Simulation summary

tetragonal elemental tantalum (P4₂/mnm), Hf at infinite dilution by r2SCAN => E_sol(Hf_Ta) 0.18 eV, enthalpy of solution of Hf substituting for Ta at the solubility limit 0.18 eV, misfit volume of substitutional hafnium on the tantalum sublattice 3.0 Å^3